Calculations on sodium tetrachlorogallate (NaGaCl4) in P2_12_12_1, #19 with r2SCAN and r2SCAN+rVV10 (remark: signs depend on the cell's orientation) yield a Pockels coefficient r41 of -0.40 pm/V, a Pockels coefficient r63 of 0.37 pm/V and a Pockels coefficient r52 of 0.15 pm/V.
Calculations on zirconium tungstate (ZrW2O8) in P2_13, #198 with DFT (r2SCAN) (remark: signs depend on the cell's orientation) yield a Pockels coefficient r41 of -0.49 pm/V.
Calculations on SbBO3 in Cc, #9 with r2SCAN and r2SCAN+rVV10 (remark: signs depend on the cell's orientation) yield a Pockels coefficient r33 of -7.13 pm/V, a Pockels coefficient r51 of -3.64 pm/V, a Pockels coefficient r13 of -3.43 pm/V, a Pockels coefficient r23 of -2.89 pm/V, a Pockels coefficient r42 of -2.12 pm/V and a Pockels coefficient r21 of -1.79 pm/V.
With r2SCAN and r2SCAN+rVV10, we obtain for defect chalcopyrite mercury indium selenide (remark: signs depend on the cell's orientation) a Pockels coefficient r41 of -6.59 pm/V, a Pockels coefficient r63 of -5.23 pm/V, a Pockels coefficient r51 of 0.75 pm/V and a Pockels coefficient r13 of 0.60 pm/V.
Calculations on CuScAs2O7 in C2 with DFT (r2SCAN) (remark: signs depend on the cell's orientation) yield a Pockels coefficient r41 of -8.67 pm/V, a Pockels coefficient r43 of -7.38 pm/V, a Pockels coefficient r22 of 3.29 pm/V, a Pockels coefficient r52 of 3.28 pm/V, a Pockels coefficient r61 of -2.19 pm/V and a Pockels coefficient r63 of -0.87 pm/V.
With DFT (r2SCAN), we obtain for PZT 80/20 (Pb5Zr4TiO15) in Cm, #8 (remark: signs depend on the cell's orientation) a Pockels coefficient r62 of 2.05 pm/V, a Pockels coefficient r13 of 1.55 pm/V, a Pockels coefficient r21 of 1.01 pm/V and a Pockels coefficient r51 of 0.67 pm/V.
With DFT (r2SCAN), we obtain for Mg2CdO3 in Cc (remark: signs depend on the cell's orientation) a Pockels coefficient r51 of 0.85 pm/V, a Pockels coefficient r42 of 0.83 pm/V, a Pockels coefficient r31 of -0.09 pm/V and a Pockels coefficient r53 of -0.04 pm/V.
With r2SCAN and r2SCAN+rVV10, we obtain for Ba2SiSe5 in Cm, #8 (remark: signs depend on the cell's orientation) a Pockels coefficient r33 of -9.80 pm/V, a Pockels coefficient r11 of 4.81 pm/V, a Pockels coefficient r21 of 4.00 pm/V, a Pockels coefficient r62 of 3.85 pm/V, a Pockels coefficient r13 of 2.47 pm/V and a Pockels coefficient r42 of -2.06 pm/V.